Computed values

As1 In3 P1 Sb1 (P4̄m2), neutral indium vacancy defect (VIn) (next to 2 As and 2 P), relative to the pure elements, supercell of 24 atoms / PBEsol (remark: doubtful) / E_f 3.6 eV